Simulation summary

We ran Boltzmann equation in the hybrid HSE06 on burnt lime (CaO) and found that its relative coherence contribution to the lattice thermal conductivity at 300 K (BTE, HSE06) is 0.61 %, its ratio of largest to smallest principal lattice thermal conductivity at 300 K from the phonon Boltzmann equation at the HSE06 level is 1.00, its lattice thermal conductivity along the least conductive direction at 300 K (BTE, HSE06) is 25.48 W/(m K), its mean phonon Γ/ω (HSE06, 300 K) is 1.6 % and its directionally averaged HSE06 κ<sub>L</sub> at 300 K is 25.48 W/(m K). In the lab, CaO (Fm-3m) shows a thermal conductivity of 13.9 W/(m K) (ceramic, pore-free). When zinc-blende ZnS (F-43m) is calculated with Boltzmann equation in the hybrid HSE06, the relative coherence contribution to the lattice thermal conductivity at 300 K (BTE, HSE06) is 1.01 %, the ratio of largest to smallest principal lattice thermal conductivity at 300 K from the phonon Boltzmann equation at the HSE06 level is 1.00, the lattice thermal conductivity along the least conductive direction at 300 K (BTE, HSE06) is 35.47 W/(m K), the avg. phonon linewidth/frequency (300 K, BTE, HSE06) is 1.93 % and the directionally averaged HSE06 κ<sub>L</sub> at 300 K is 35.5 W/(m K). In the lab, it shows a thermal conductivity of 0.26 W/(cm K) (zincblende, 300 K). We ran Boltzmann equation in the hybrid HSE06 on SnV3O9 (Cc) and found that its relative coherence contribution to the lattice thermal conductivity at 300 K (BTE, HSE06) is 54.16 % and its avg. phonon linewidth/frequency (300 K, BTE, HSE06) is 6.63 %.